Computed values

wurtzite AlN, Ge_{Al}
functional: DFT-HSE06
net spin moment (charge +1): 0 μB
net spin moment (charge -1): 0 μB

zinc-blende GaP, Si_{Ga}–Te_{P} center
functional: DFT-HSE06
net spin moment (charge +2): 0 μB
net spin moment (charge 0): 0 μB

sapphire (Al₂O₃), Cl_{O}–F_{O} center
functional: DFT-HSE06
net spin moment (charge +2): 0 μB
net spin moment (charge 0): 0 μB
net spin moment (charge -2): 0 μB

ZrHfO₄ (space group #7), Si_{Hf}–Sr_{Hf} center, compositionally ordered alloy
functional: DFT-HSE06
net spin moment (charge -2): 0 μB

HfO2 (space group Pca21), Si on Hf's site next to Zr on Hf's site
functional: DFT-HSE06
net spin moment (charge +1): 1 μB
net spin moment (charge 0): 0 μB
net spin moment (charge -1): 1 μB
net spin moment (charge -2): 0 μB

hafnon (HfSiO₄), Al_{Si}–V_{O} center
functional: DFT-HSE06
net spin moment (charge +2): 1 μB
net spin moment (charge +1): 0 μB
net spin moment (charge 0): 1 μB
net spin moment (charge -1): 0 μB
net spin moment (charge -2): 1 μB

ceria (CeO2) (space group Fm-3m), O vacancy
functional: DFT-HSE06
remark: a lower state of v_O(+1) may be missing
net spin moment (charge +1): 1 μB

zinc-blende ZnSe (space group F-43m), N on Se's site next to N on Se's site
functional: DFT-HSE06
net spin moment (charge +3): 1 μB
net spin moment (charge -2): 0 μB